Task: estimate the r2SCAN+D3(BJ) result for Mg2H2O3 [P-3m1] ([11-20] axis strained uniaxially by -3%).
Answer: lowest Γ-point phonon frequency excluding acoustic modes (imaginary reported as negative) 151.1 cm-1